Simulation summary

RhBO3 in R-3c was studied in DFT (r2SCAN), where its density equals 5.96 g cm⁻³, its energy above the convex hull of competing phases equals -39 meV/atom and its E_coh equals 5.79 eV atom⁻¹. Within DFT (r2SCAN), Ba3HfZr2O9 in P-3m1 (at 300 K) is found to have a frequency below which phonons contribute 50% of κ_L in 100 nm grains of 123 cm^-1 and a frequency below which phonons contribute 90% of κ_L in 100 nm grains of 301 cm^-1. Within DFT (PBEsol), PdAuIn2 in P-3m1 is found to have a density of states N(E) averaged over approximately E_F ± 0.4 eV of 0.398 states/eV per atom. BeHg2Zn2Se5 in I-4m2 (-1.2% uniaxial strain along [100]) was studied in DFT (r2SCAN), where its strain energy equals 0.736 meV/atom and its uniaxial stress (+ tensile, − compressive) equals -0.825 GPa. Within hybrid DFT (HSE06), spinel cobalt orthosilicate (remark: the magnetic order is undecided) is found to have a magnetization M of 0.9 μ_B/atom. Pt5Cu in Amm2 was studied in DFT-LDA (remark: doubtful: it includes the strain energy of another functional's geometry), where its enthalpy of formation equals 0.0 eV atom⁻¹. Within DFT (r2SCAN), a (100)-oriented surface of BiSb3Te6 in Imm2 (t_film = 8.7 Å) is found to have an average nearest-neighbor distance ⟨d_NN⟩ of 2.856 angstrom, a slab thickness d between the centres of the outermost atoms of 8.231 angstrom and a minimum interatomic distance of 2.784 angstrom. As2S3 in Pnma was studied in r²SCAN+D4, where its theoretical band gap equals 1.3 eV. In experiments on As2S3 (amorphous), the optical gap is 2.32 eV (298 K, Tauc gap).